Q: What does PET-OMat-S (machine-learned potential) give for monoclinic ordered Ta2Se1.5S1.5 in #6?
A: The unit cell volume is 193.1 Å³ and the number of atoms in the cell is 10.

Task: estimate the r2SCAN result for orthorhombic Ca2PdAuP2 in #38.
Answer: unit-cell volume (Z = 2) 244.5 Å³

Q: What does r2SCAN give for monoclinic La2Fe17C2 in #12?
A: The conventional cell volume (Z = 2) is 563.6 Å³.

Q: What does PBE give for BaCaYAsO6 in F-43m?
A: The unit cell volume (40 atoms) is 543.6 Å³.

Q: What does rVV10+U give for tetragonal LaAgAuGa2 in #129?
A: The conventional cell volume (10 atoms) is 220.2 Å³ and the volume per atom is 22.02 Å³.

Q: What does rev-vdW-DF2 give for orthorhombic Ge3Se2S in #38?
A: The unit cell volume (12 atoms) is 277.5 Å³.

Task: estimate the r2SCAN result for tetragonal K2BiOF5 in #107.
Answer: cell volume V (18 atoms) 328.5 Å³ and volume per atom 18.25 Å³

Task: estimate the PET-OMat-S (machine-learned potential) result for trigonal WAlN2 in #156.
Answer: unit cell volume (4 atoms) 44.92 Å³ and volume per atom 11.23 Å³

Q: What does r2SCAN give for cubic Ga4SnS4 in #205?
A: The unit cell volume (72 atoms) is 1626 Å³ and the volume per atom is 22.59 Å³.

Task: estimate the optB88-vdW result for orthorhombic GeBi2Se2Te2 in #25.
Answer: cell volume (14 atoms) 455.3 Å³

Q: What does r2SCAN give for orthorhombic Ti2TaN3 in #71?
A: The unit cell volume is 118.7 Å³, the number of atoms in the cell is 12 and the volume per atom is 9.890 Å³.

Task: estimate the rVV10 result for AgInP2Se5S in P1.
Answer: volume of the unit cell 252.8 Å³, number of atoms in the cell 10 and volume per atom 25.28 Å³

Q: What does r2SCAN give for orthorhombic TcMnP in #62?
A: The volume of the conventional unit cell is 166.9 Å³ and the number of formula units Z is 4.

Task: estimate the r2SCAN+rVV10 result for Rb2CaCl2Br2 in I4/mmm.
Answer: cell volume 481.4 Å³ and number of formula units Z 2

Task: estimate the r2SCAN result for orthorhombic TiZr in #51 (remark: doubtful: it relaxed to a cell whose proportions differ from the given one's by over 8%).
Answer: conventional cell volume 81.51 Å³, number of formula units Z 2 and volume per atom 20.38 Å³

Q: What does HSE06 give for K7NaSn8O12 in R3?
A: The unit-cell volume (hexagonal axes) is 1748 Å³ and the number of formula units Z is 3.